crystal, space group, case, functional, strain normal to the (001) plane [%]
YUO4, P4/mmm, +0.8% isotropic strain within the (001) plane, PBEsol, -0.404